- IrTiCaO<sub>6</sub> in P-31c: r2SCAN field gradient Vzz (Ca) -1.20 ×10²¹ V/m², field gradient's asymmetry (Ca) 0.12, quadrupole coupling size (Ca) 1.18 MHz, highest NQR line (Ca) 0.253 MHz, field gradient Vzz (Ti) 1.28 ×10²¹ V/m², field gradient's asymmetry (Ti) 0.05
- Mo<sub>6</sub>BaTe<sub>3</sub>S<sub>3</sub> in P-6: r2SCAN+rVV10 field gradient Vzz (S) -2.52 ×10²¹ V/m², quadrupole coupling size (S) 4.23 MHz, highest NQR line (S) 2.20 MHz
- SnCoMgO<sub>4</sub> in Imma: r2SCAN+U field gradient Vzz (Mg) 0.31 ×10²¹ V/m², field gradient's asymmetry (Mg) 0.41, quadrupole coupling size (Mg) 1.50 MHz, highest NQR line (Mg) 0.438 MHz, field gradient Vzz (Co) -10.5 ×10²¹ V/m², field gradient's asymmetry (Co) 0.77
- CrMg<sub>2</sub>F<sub>6</sub> in P4<sub>2</sub>/mnm: r2SCAN+U field gradient Vzz (Mg) -1.05 ×10²¹ V/m², field gradient's asymmetry (Mg) 0.93, quadrupole coupling size (Mg) 5.04 MHz, highest NQR line (Mg) 1.35 MHz, field gradient Vzz (Cr) 11.6 ×10²¹ V/m², field gradient's asymmetry (Cr) 0.16
- CdLi<sub>2</sub>O<sub>2</sub> in P-3m1: r2SCAN field gradient Vzz (Li) 0.053 ×10²¹ V/m², field gradient's asymmetry (Li) 0.00, quadrupole coupling size (Li) 0.051 MHz, highest NQR line (Li) 0.026 MHz, field gradient Vzz (Cd) -2.09 ×10²¹ V/m², field gradient's asymmetry (Cd) 0.00
- AlGd<sub>3</sub>O<sub>6</sub> in Cmc2<sub>1</sub>: r2SCAN field gradient Vzz (Al) -1.34 ×10²¹ V/m², field gradient's asymmetry (Al) 0.44, quadrupole coupling size (Al) 4.73 MHz, highest NQR line (Al) 1.37 MHz
- TiMnO<sub>4</sub> in P2/c: r2SCAN+U field gradient Vzz (Mn) 0.66 ×10²¹ V/m², field gradient's asymmetry (Mn) 0.91, quadrupole coupling size (Mn) 5.26 MHz, highest NQR line (Mn) 1.41 MHz, field gradient Vzz (Ti) -3.08 ×10²¹ V/m², field gradient's asymmetry (Ti) 0.95
- CuRh<sub>2</sub>Ti<sub>3</sub> in Cmmm: r2SCAN field gradient Vzz (Rh) -1.89 ×10²¹ V/m², field gradient's asymmetry (Rh) 0.43, field gradient Vzz (Cu) -2.74 ×10²¹ V/m², field gradient's asymmetry (Cu) 0.06, quadrupole coupling size (Cu) 14.6 MHz, highest NQR line (Cu) 7.28 MHz
- VTaMg<sub>2</sub>O<sub>6</sub> in P2<sub>1</sub>/m: r2SCAN+U field gradient Vzz (Ta) 30.1 ×10²¹ V/m², field gradient's asymmetry (Ta) 0.28, quadrupole coupling size (Ta) 2308 MHz, highest NQR line (Ta) 491 MHz, field gradient Vzz (V) -8.31 ×10²¹ V/m², field gradient's asymmetry (V) 0.17
- Sr2PtSbO6 in C2/m: r2SCAN field gradient Vzz (Sr) -6.81 ×10²¹ V/m², field gradient's asymmetry (Sr) 0.56, quadrupole coupling size (Sr) 50.2 MHz, highest NQR line (Sr) 8.16 MHz, field gradient Vzz (Sb) -19.2 ×10²¹ V/m², field gradient's asymmetry (Sb) 0.02
- NbW<sub>3</sub>P<sub>6</sub>O<sub>24</sub> in P1: r2SCAN+U field gradient Vzz (Nb) 2.31 ×10²¹ V/m², field gradient's asymmetry (Nb) 0.40, quadrupole coupling size (Nb) 17.8 MHz, highest NQR line (Nb) 2.94 MHz
- NbAuIn2 in P4/mmm: r2SCAN field gradient Vzz (Nb) -0.54 ×10²¹ V/m², field gradient's asymmetry (Nb) 0.00, quadrupole coupling size (Nb) 4.14 MHz, highest NQR line (Nb) 0.690 MHz, field gradient Vzz (In) 15.6 ×10²¹ V/m², field gradient's asymmetry (In) 0.09
- Cu<sub>12</sub>Rh<sub>5</sub>Sr<sub>2</sub> in R-3m: r2SCAN field gradient Vzz (Sr) -0.66 ×10²¹ V/m², field gradient's asymmetry (Sr) 0.00, quadrupole coupling size (Sr) 4.84 MHz, highest NQR line (Sr) 0.807 MHz
- FrGaSe<sub>2</sub>O<sub>8</sub> in C2/m: r2SCAN field gradient Vzz (Se) -5.57 ×10²¹ V/m², field gradient's asymmetry (Se) 0.35
- C<sub>12</sub>H<sub>32</sub>CuF<sub>2</sub>N<sub>4</sub>O<sub>4</sub> in P-1: r2SCAN+rVV10 field gradient Vzz (Cu) 0.96 ×10²¹ V/m², field gradient's asymmetry (Cu) 0.11, quadrupole coupling size (Cu) 5.12 MHz, highest NQR line (Cu) 2.56 MHz, field gradient Vzz (F) -2.13 ×10²¹ V/m², field gradient's asymmetry (F) 0.62
- SnPd<sub>5</sub>Zr in P4/mmm: r2SCAN field gradient Vzz (Zr) 0.19 ×10²¹ V/m², field gradient's asymmetry (Zr) 0.00, quadrupole coupling size (Zr) 0.808 MHz, highest NQR line (Zr) 0.242 MHz, field gradient Vzz (Sn) -3.45 ×10²¹ V/m², field gradient's asymmetry (Sn) 0.00
- PuSe in R-3m: r2SCAN field gradient Vzz (Se) 0.17 ×10²¹ V/m², field gradient's asymmetry (Se) 0.00
- Ni5Ti(PO4)6 in R3: r2SCAN+U field gradient Vzz (Ti) 0.09 ×10²¹ V/m², field gradient's asymmetry (Ti) 0.00, quadrupole coupling size (Ti) 0.553 MHz, highest NQR line (Ti) 0.119 MHz
- Ca2GaBiAs in P21/m: r2SCAN+rVV10 field gradient Vzz (Ga) -4.98 ×10²¹ V/m², field gradient's asymmetry (Ga) 0.22, quadrupole coupling size (Ga) 20.6 MHz, highest NQR line (Ga) 10.4 MHz, field gradient Vzz (Bi) -35.6 ×10²¹ V/m², field gradient's asymmetry (Bi) 0.25
- Co2Si in Pnma: r2SCAN field gradient Vzz (Si) 3.14 ×10²¹ V/m², field gradient's asymmetry (Si) 0.16
- Ta2NbGa in P4/mmm: r2SCAN field gradient Vzz (Ta) -23.6 ×10²¹ V/m², field gradient's asymmetry (Ta) 0.03, quadrupole coupling size (Ta) 1807 MHz, highest NQR line (Ta) 387 MHz, field gradient Vzz (Nb) -4.79 ×10²¹ V/m², field gradient's asymmetry (Nb) 0.00
- X1-Tm<sub>2</sub>SiO<sub>5</sub>: r2SCAN field gradient Vzz (Si) 2.98 ×10²¹ V/m², field gradient's asymmetry (Si) 0.86
- Al<sub>2</sub>Ni<sub>3</sub>Ba in P6/mmm: r2SCAN field gradient Vzz (Ba) 14.2 ×10²¹ V/m², field gradient's asymmetry (Ba) 0.00, quadrupole coupling size (Ba) 80.8 MHz, highest NQR line (Ba) 40.4 MHz, field gradient Vzz (Ni) -1.32 ×10²¹ V/m², field gradient's asymmetry (Ni) 0.44
- Sr10MgRu4O20 in I4/m: r2SCAN field gradient Vzz (Mg) -0.51 ×10²¹ V/m², field gradient's asymmetry (Mg) 0.00, quadrupole coupling size (Mg) 2.47 MHz, highest NQR line (Mg) 0.740 MHz, field gradient Vzz (Ru) 4.93 ×10²¹ V/m², field gradient's asymmetry (Ru) 0.66
- C<sub>8</sub>H<sub>7</sub>N<sub>3</sub>O<sub>3</sub>S in P-1: r2SCAN+rVV10 field gradient Vzz (S) 6.96 ×10²¹ V/m², field gradient's asymmetry (S) 0.11, quadrupole coupling size (S) 11.7 MHz, highest NQR line (S) 5.85 MHz
- GaZr<sub>4</sub>C<sub>2</sub>P in P-6m2: r2SCAN field gradient Vzz (Ga) -16.6 ×10²¹ V/m², field gradient's asymmetry (Ga) 0.00, quadrupole coupling size (Ga) 68.6 MHz, highest NQR line (Ga) 34.3 MHz, field gradient Vzz (C) 0.19 ×10²¹ V/m², field gradient's asymmetry (C) 0.00
- C<sub>18</sub>H<sub>22</sub>I<sub>2</sub>N<sub>2</sub>O<sub>7</sub> in C2: r2SCAN+rVV10 field gradient Vzz (N) 2.20 ×10²¹ V/m², field gradient's asymmetry (N) 0.84, quadrupole coupling size (N) 1.09 MHz, highest NQR line (N) 1.04 MHz, field gradient Vzz (I) 110 ×10²¹ V/m², field gradient's asymmetry (I) 0.09
- CuLuS<sub>2</sub> in Pnma: r2SCAN field gradient Vzz (Lu) -2.01 ×10²¹ V/m², field gradient's asymmetry (Lu) 0.87, quadrupole coupling size (Lu) 169 MHz, highest NQR line (Lu) 33.4 MHz, field gradient Vzz (Cu) -3.24 ×10²¹ V/m², field gradient's asymmetry (Cu) 0.18
- NaBr·H2O in Pmma: r2SCAN+rVV10 field gradient Vzz (Br) -3.67 ×10²¹ V/m², field gradient's asymmetry (Br) 0.20, quadrupole coupling size (Br) 27.4 MHz, highest NQR line (Br) 13.8 MHz
- Ga<sub>2</sub>Mo<sub>3</sub>TaC<sub>2</sub> in P3m1: r2SCAN field gradient Vzz (Ta) 10.6 ×10²¹ V/m², field gradient's asymmetry (Ta) 0.00, quadrupole coupling size (Ta) 813 MHz, highest NQR line (Ta) 174 MHz
- AlAgCu in I4mm: r2SCAN field gradient Vzz (Al) -0.18 ×10²¹ V/m², field gradient's asymmetry (Al) 0.00, quadrupole coupling size (Al) 0.624 MHz, highest NQR line (Al) 0.187 MHz
- NiHf<sub>6</sub>Ge<sub>2</sub> in P-62m: r2SCAN field gradient Vzz (Ni) 9.00 ×10²¹ V/m², field gradient's asymmetry (Ni) 0.00, quadrupole coupling size (Ni) 35.3 MHz, highest NQR line (Ni) 17.6 MHz, field gradient Vzz (Ge) 4.38 ×10²¹ V/m², field gradient's asymmetry (Ge) 0.00